r²SCAN predicts that La5B4N9 [Pbcm] has a bulk over shear modulus of 1.97, a longitudinal sound speed of 6.09 km/s, a transverse sound speed of 3.35 km/s, a mean sound speed of 3.73 km/s, a Debye temperature of 470 K and a minimum lattice thermal conductivity of 1.3 W/(m K).

r²SCAN predicts that Pd<sub>6</sub>FeMg [P4/mmm, tetragonal] (remark: metallic, and in good metals electrons carry most of the heat) has a bulk over shear modulus of 3.05, a longitudinal sound speed of 4.78 km/s, a transverse sound speed of 2.28 km/s, a mean sound speed of 2.57 km/s, a Debye temperature of 311 K and a minimum lattice thermal conductivity of 0.86 W/(m K).

r²SCAN predicts that ZnIr<sub>4</sub>La<sub>2</sub>Sb<sub>3</sub> [P-4m2, tetragonal] (remark: metallic, and in good metals electrons carry most of the heat) has a bulk over shear modulus of 3.02, a longitudinal sound speed of 4.22 km/s, a transverse sound speed of 2.02 km/s, a mean sound speed of 2.27 km/s, a Debye temperature of 246 K and a minimum lattice thermal conductivity of 0.61 W/(m K).

r²SCAN predicts that Mg<sub>5</sub>Sc<sub>6</sub>Sb [Cmmm, orthorhombic] (remark: metallic, and in good metals electrons carry most of the heat) has a bulk over shear modulus of 2.09, a longitudinal sound speed of 5.40 km/s, a transverse sound speed of 2.92 km/s, a mean sound speed of 3.26 km/s, a Debye temperature of 342 K and a minimum lattice thermal conductivity of 0.78 W/(m K).